Compound & Space group & Case & Functional & Result \\
\hline
monoclinic CoV$_2$Se$_4$(20$\bar{1}$) & C2/m & terminated by Se over VSe & DFT-r2SCAN & theoretical forbidden gap width at the crystal surface 0.12 eV \\
monoclinic BaPbSn$_2$Se$_4$ & P2/m & - & r²SCAN+rVV10 shifted to the HSE06 gap & n(0) 3.77; high-frequency relative permittivity 14.2; index of refraction n for 589 nm light 4.71; zero-frequency electronic birefringence Δn(0) 0.040; optical birefringence at 589 nm 0.446; direct absorption onset at α = 1 μm⁻¹ 0.99 eV \\
monoclinic Ba$_3$Sr$_2$CaO$_6$ & C2/m & - & DFT-HSE06 & theoretical bandgap energy 3.95 eV \\
tetragonal CsCo$_2$S$_2$(100) & I4/mmm & t$_{film}$ = 5.6 Å & TM & workfunction 3.39 eV \\
cubic Ar (argon) & Fm$\bar{3}$m & under 4.5 GPa pressure & optB86b-vdW & average volume per atom 25.4 Å3/atom \\
wurtzite-derived zinc silicon nitride & - & P at the Si position (P$_\text{Si}$) & r²SCAN with HSE06 band edges & transition level ε(0/+) measured from the VBM 4.80 eV; transition level ε(0/+) measured down from the CBM 0.05 eV \\
tetragonal Sr$_2$MgPd$_4$P$_3$ & P$\bar{4}$m2 & - & DFT-r2SCAN & abs. cross section per particle volume (small sphere in water, 400–700 nm) 26 μm²/μm³; abs. cross section per particle volume (small sphere in water, 700–1350 nm) 9.2 μm²/μm³ \\
cubic La$_3$Sc$_5$O$_{12}$ & Ia$\bar{3}$d & - & DFT-HSE06 & theoretical smallest direct gap 5.22 eV; theoretical band gap with SOC 5.22 eV \\
orthorhombic Y$_2$NiZn$_5$ & Cmcm & - & DFT-r2SCAN & yttrium 4d density of states at the Fermi energy per eV per yttrium atom 0.82; nickel 3d density of states at the Fermi energy per eV per nickel atom 0.46; zinc 3d density of states at the Fermi energy per eV per zinc atom 0.009 \\
PbBi$_2$Te$_4$/ZrSe$_2$ bilayer & - & - & HSE06 with r²SCAN's spin-orbit shift & theoretical E$_g$(bottom layer) 1.08 eV \\
orthorhombic Zr$_3$TeO$_8$ & Pca2$_1$ & - & DFT-r2SCAN & incompressibility 95 GPa \\
orthorhombic Cr$_3$CoB$_3$ & Cmcm & - & DFT-r2SCAN & theoretical bandgap energy 0.00 eV \\